Compound; Space group; Theory; Remark; Net moment [μB/formula unit]
CoFe3Sc2Si4; Pma2, orthorhombic; DFT-PBE; another spin order may be lower; 1.0
Cl2O21Pb10Si6; P6_3/m, hexagonal; r²SCAN+rVV10; -; 0.00
SrAu2SiSe4; I222; r²SCAN+rVV10; -; 0.00
CsIr4O24Rb3Ta4; Pmm2, orthorhombic; DFT-r2SCAN; -; 0.00